Simulation summary

DFT-r2SCAN predicts that In$_{3}$GdS$_{6}$ (space group P2$_{1}$/m, No. 11) has a per-atom electron population of the occupied S(3p) states of 4.7 and a centre of gravity of the occupied S 3p states with respect to the top of the valence band of -2.32 eV.
DFT-r2SCAN predicts that LaSr$_{3}$B$_{24}$ (space group Cmmm, No. 65) has a nearest-neighbour spacing d(B–B) of 1.69 Å, a first-neighbor distance r(Sr–B) of 3.06 Å and a first-neighbor distance r(La–B) of 3.07 Å.